Simulation summary

formula & space group & method & result \\
\hline
Ag₂Au₅Sb & Cmmm & DFT (r2SCAN) & V_zz at the Sb nucleus 8.03 ×10²¹ V/m²; Sb quadrupolar asymmetry parameter η_Q 0.64; magnitude of the Sb quadrupole coupling constant 105 MHz; highest ν_NQR(Sb) 29.6 MHz \\
YScAg & I4mm & DFT (r2SCAN) & V_zz at the Y nucleus -1.54 ×10²¹ V/m²; Y quadrupolar asymmetry parameter η_Q 0.00; V_zz at the Sc nucleus 1.11 ×10²¹ V/m²; Sc quadrupolar asymmetry parameter η_Q 0.00; magnitude of the Sc quadrupole coupling constant 5.90 MHz; highest ν_NQR(Sc) 1.26 MHz \\
CaFe3(CO3)4 & R3 & r²SCAN+U & V_zz at the Ca nucleus -1.57 ×10²¹ V/m²; Ca quadrupolar asymmetry parameter η_Q 0.00; magnitude of the Ca quadrupole coupling constant 1.55 MHz; highest ν_NQR(Ca) 0.331 MHz; V_zz at the Fe nucleus 19.1 ×10²¹ V/m²; Fe quadrupolar asymmetry parameter η_Q 0.18 \\
K₃SnTe₃ & P2₁/c & r²SCAN+rVV10 & V_zz at the Sn nucleus -4.93 ×10²¹ V/m²; Sn quadrupolar asymmetry parameter η_Q 0.18 \\
Ca₂LaAg₂Al₇ & R-3m & DFT (r2SCAN) & V_zz at the Ca nucleus -0.41 ×10²¹ V/m²; Ca quadrupolar asymmetry parameter η_Q 0.00; magnitude of the Ca quadrupole coupling constant 0.403 MHz; highest ν_NQR(Ca) 0.086 MHz; V_zz at the La nucleus 7.58 ×10²¹ V/m²; La quadrupolar asymmetry parameter η_Q 0.00 \\
Tl9GdTe6 & I4/m & r²SCAN+rVV10 & V_zz at the Gd nucleus -6.09 ×10²¹ V/m²; Gd quadrupolar asymmetry parameter η_Q 0.00; magnitude of the Gd quadrupole coupling constant 187 MHz; highest ν_NQR(Gd) 93.5 MHz \\
Ti₄Ni₃Pd & R-3m & DFT (r2SCAN) & V_zz at the Pd nucleus -1.97 ×10²¹ V/m²; Pd quadrupolar asymmetry parameter η_Q 0.00; magnitude of the Pd quadrupole coupling constant 31.5 MHz; highest ν_NQR(Pd) 9.45 MHz \\
CaZn₂Ga₂ & I4/mmm & DFT (r2SCAN) & V_zz at the Ca nucleus 1.09 ×10²¹ V/m²; Ca quadrupolar asymmetry parameter η_Q 0.00; magnitude of the Ca quadrupole coupling constant 1.08 MHz; highest ν_NQR(Ca) 0.231 MHz; V_zz at the Zn nucleus -1.71 ×10²¹ V/m²; Zn quadrupolar asymmetry parameter η_Q 0.00 \\